YBO3 in P21/c was studied in r²SCAN+rVV10, where its conventional cell volume equals 470.4 Å³, its number of atoms in the cell equals 40 and its volume per atom equals 11.76 Å³.
Within SevenNet-l3i5 (machine-learned potential), Na3PN2O6 in Imm2 is found to have a unit cell volume (24 atoms) of 346.3 Å³.